{"formula": "rhombohedral Y2Ni3Ru", "sg": "R-3m", "xc": "DFT-r2SCAN", "elastic constant (C11) [GPa]": 204, "elastic constant (C12) [GPa]": 110, "elastic constant (C13) [GPa]": 104, "elastic constant (C33) [GPa]": 222, "elastic constant (C44) [GPa]": 47.0, "elastic constant (C14) [GPa]": 12.3}
{"formula": "monoclinic SrGeV2O8", "sg": "C2/c", "case": "at T = 600 K", "xc": "DFT-r2SCAN", "lattice thermal conductivity (a) [W/(m K)]": 1.5, "lattice thermal conductivity (b) [W/(m K)]": 2.4, "lattice thermal conductivity (c) [W/(m K)]": 1.6}
{"formula": "orthorhombic Mn2FeAs2", "sg": "Ibam", "xc": "DFT-r2SCAN", "field gradient Vzz (Mn) [×10²¹ V/m²]": 2.13, "field gradient's asymmetry (Mn)": 0.01, "quadrupole coupling size (Mn) [MHz]": 17.0, "highest NQR line (Mn) [MHz]": 5.11, "field gradient Vzz (Fe) [×10²¹ V/m²]": -6.07, "field gradient's asymmetry (Fe)": 0.51}
{"formula": "α-BaZn2As2", "sg": "Pnma", "case": "single point on the r2SCAN geometry", "xc": "G0W0 from r2SCAN, plus r2SCAN's shift by spin-orbit coupling", "calculated least direct gap [eV]": 0.88}
{"formula": "orthorhombic ScPdZn", "sg": "Cmcm", "xc": "DFT-r2SCAN", "electron phonon coupling lambda": 0.35, "three lowest branches share of lambda [%]": 23, "superconducting temperature [K]": 0.00, "superconducting temperature anisotropic [K]": 0.15, "Sommerfeld coefficient with phonon enhancement [mJ/(K² mol of formula units)]": 4.9, "states of both spins at Fermi level [per eV per atom]": 0.51}
{"formula": "triclinic SrCo2(PO4)2", "sg": "P-1", "case": "neutral Co vacancy (V_Co), Co-rich chemical potentials, position 2i, (x, y, z) = (0.38, 0.11, 0.41)", "xc": "r2SCAN+U", "defect formation energy [eV]": 4.36}
{"formula": "triclinic C14H12CuN6O2S2", "sg": "P-1", "xc": "r2SCAN+rVV10", "site moments (Cu) [μB]": 0.67, "site moments (O) [μB]": 0.05}
{"formula": "monoclinic Sr3Ir2C", "sg": "C2/c", "xc": "DFT-r2SCAN", "states at Fermi level with spin-orbit coupling [per eV per atom]": 0.46}
{"formula": "monoclinic Sr2ZnO3", "sg": "C2/c", "case": "at T = 300 K", "xc": "DFT-r2SCAN", "median free path (heat carriers) [nm]": 17, "median speed (heat carriers) [km/s]": 2.9, "median lifetime (heat carriers) [ps]": 5.4}
{"formula": "monoclinic CsBaAs3", "sg": "C2/m", "xc": "r2SCAN+rVV10", "mean Bader charge (Cs) [e]": 0.73, "mean Bader charge (Ba) [e]": 1.32, "mean Bader charge (As) [e]": -0.69}
{"formula": "monolayer h-BN on Cu(110)", "xc": "r2SCAN+rVV10", "unrelaxed work of separation [J/m²]": 0.441, "spacing [Å]": 2.919, "work function of the contact [eV]": 4.495, "change of vacuum level on adding the sheet [eV]": -1.016}
{"formula": "hexagonal MgNH", "sg": "P6/m", "xc": "DFT-r2SCAN", "electron Frohlich coupling": 1.68, "electron polaron binding [meV]": 114, "electron polaron mass [m_e]": 0.54, "hole Frohlich coupling": 5.64, "mean longitudinal polar phonon [meV]": 66}